First-principles data

* C4H5NO4Se in P-1: MACE-MPA-0+D3(BJ) (machine-learned potential) cell volume (Z = 2) 338.7 Å³
* Ta3NbC2 in P3m1: PET-OMat-S (machine-learned potential) cell volume 84.21 Å³, number of atoms in the cell 6, volume per atom 14.04 Å³
* AlIn2GaO6 in R3: PBE cell volume (hexagonal axes) 331.2 Å³, number of formula units Z 3
* HfFeIrIn in F-43m: PET-OMat-S (machine-learned potential) cell volume (16 atoms) 260.8 Å³
* InGa2N3 in Imm2: LAK cell volume 157.6 Å³, number of formula units Z 2, volume per atom 13.13 Å³
* Rb4NaH5 in R-3m: r²SCAN cell volume (hexagonal axes) 723.2 Å³, number of formula units Z 3, volume per atom 24.11 Å³
* Na6O(SO4)2 in Fm-3m: PBEsol cell volume 904.4 Å³, number of formula units Z 4, volume per atom 13.30 Å³
* AgAsSe2 in R-3m: LDA cell volume (hexagonal axes) 239.6 Å³, number of formula units Z 3
* Mg2HfZrAu4 in P4/mmm: r²SCAN cell volume 148.5 Å³, number of formula units Z 1
* Mg3InGa2 in P4/mmm: r²SCAN cell volume (6 atoms) 119.6 Å³
* SrCo2Ga2 in Fddd: HSE06 cell volume (40 atoms) 723.4 Å³
* silicon carbide in C2/c: PBE cell volume 175.5 Å³, number of atoms in the cell 16, volume per atom 10.97 Å³
* IrZnAl2 in P4_2/mnm: r²SCAN cell volume 276.0 Å³, number of atoms in the cell 16, volume per atom 17.25 Å³
* Sn5S2Te3 in Cm: vdW-DF2 (remark: doubtful: it relaxed to a cell whose proportions differ from the given one's by over 8%) cell volume 699.6 Å³, number of formula units Z 2
* neptunium diboride in P6/mmm: rMS-RPBEl cell volume 31.54 Å³, number of atoms in the cell 3
* Co3NiC2 in Pm: RPBE cell volume (6 atoms) 56.81 Å³
* Rb4I3Br in R-3m: r²SCAN+rVV10 cell volume (hexagonal axes) 1113 Å³, number of formula units Z 3
* Tl2In2Br5Cl in P1: PET-OMAD-S (machine-learned potential) cell volume (10 atoms) 345.1 Å³
* V2NbIr3 in P4/mmm: SevenNet-0 (machine-learned potential) cell volume 88.97 Å³, number of atoms in the cell 6
* TaNi9Sn2 in P4/mmm: r²SCAN cell volume 148.3 Å³, number of formula units Z 1
* Al2SbBi in P4mm: PBE+D3(BJ) cell volume (Z = 1) 106.4 Å³
* Sc8Ru6CoRh in Cmmm: PET-OMAD-S (machine-learned potential) cell volume 502.8 Å³, number of atoms in the cell 32
* Ba2SrCaS4 in P2/m: r²SCAN cell volume 232.9 Å³, number of formula units Z 1
* NaCuS2 in C2/m: r²SCAN cell volume 166.5 Å³, number of formula units Z 2, volume per atom 20.81 Å³
* HoAu3Al7 in R-3c: r²SCAN cell volume (hexagonal axes) 1172 Å³, number of atoms in the cell 66
* Te2Se in C2: PET-OMat-S (machine-learned potential) (remark: doubtful: it relaxed to a cell whose proportions differ from the given one's by over 8%) cell volume 193.3 Å³, number of formula units Z 2, volume per atom 32.22 Å³
* HfZrSe4 in P21/m: r²SCAN cell volume 280.2 Å³, number of atoms in the cell 12, volume per atom 23.35 Å³
* Mn5Fe5C4 in P1: r²SCAN cell volume (14 atoms) 136.9 Å³, volume per atom 9.780 Å³
* PbSnNF in Amm2: rev-vdW-DF2 cell volume 153.8 Å³, number of atoms in the cell 8
* orthorhombic cadmium stannate: HSE06 cell volume 177.3 Å³, number of atoms in the cell 14
* As2Sb2SeSTe4 in P2/m: HSE06+D3(BJ) cell volume 262.8 Å³, number of atoms in the cell 10
* Ir2PtCoSi4 in Pm: SevenNet-l3i5 (machine-learned potential) cell volume 113.1 Å³, number of formula units Z 1